Computed values

Pt2YSb in #194 / PET-OMat-S (machine-learned potential) / formation energy from the elements -1.0 eV per atom
Pt6Ca2Ge in #12 / r²SCAN / formation energy from the elements -0.8 eV per atom
Ga2Fe2Sc2C in #12 / r²SCAN / formation energy from the elements -0.5 eV per atom
Ag3RhSc2Mg2 in #139 / r²SCAN+rVV10 / formation energy from the elements -0.4 eV per atom
AgKTe in #194 / r²SCAN / formation energy from the elements -0.8 eV per atom
Ti4As3 in I-43d / r²SCAN / formation energy from the elements -1.0 eV per atom
GaBa2Se4 in #14 / PBEsol / formation energy from the elements -1.4 eV per atom
GaZn2CuSr in #44 / HSE06 / formation energy from the elements -0.2 eV per atom